| Formula | Symmetry | Theory | Net magnetic moment [μB per formula unit] |
|---|---|---|---|
| hexagonal CoCrSi | P63/mmc | DFT (LDA) | 0.00 |
| U4Ru7Ge6 | Im-3m | DFT-r2SCAN | 6.6 |
| rhombohedral C2KO6Ru | R-3 | DFT-r2SCAN | 0.00 |
| ZrCl2 | P63/mmc | optB86b-vdW | 0.00 |